First-principles data

Within DFT (r2SCAN), NbAu₄ in I4/mmm, No. 139 is found to have a volume per atom of 18 Å^3/atom. ordered Al₀.₂₅Ga₀.₇₅BiS₂ in P-1, No. 2 was studied in DFT-PBEsol, where its volume per atom equals 22 Å^3/atom. Within DFT (r2SCAN), NbCu₃ in I4/mmm, No. 139 is found to have a volume per atom of 13 Å^3/atom. Within DFT (LDA), Nb₂AuC in R-3m, No. 166 (+1.5% biaxial strain in the (10-10) plane) is found to have a volume per atom of 15 Å^3/atom.